Cu2GeS3 in Imm2, -2.25% uniaxial strain along [010] by r2SCAN meta-GGA => longest Cu bond length in the first coordination shell 2.294 Å, strain averaged over the two transverse directions 0.657 %
orthorhombic CuSr₂O₃ in Immm, +1% (010) biaxial strain by r2SCAN meta-GGA => longest Cu bond length in the first coordination shell 1.956 Å, strain along the (010) plane normal -0.635 %